Calculated properties

CGaMnTa (space group P6₃mc) / r²SCAN / density of states at the Fermi level: 0.21 per eV per atom
CaGa₃Ir₂ (space group Cmcm) / r²SCAN / density of states at the Fermi level: 0.42 per eV per atom
Ni3AuGe6 (space group R-3m) / r²SCAN / density of states at the Fermi level: 0.32 per eV per atom
AgMgSc₂ (space group P4/mmm) / r²SCAN / density of states at the Fermi level: 0.42 per eV per atom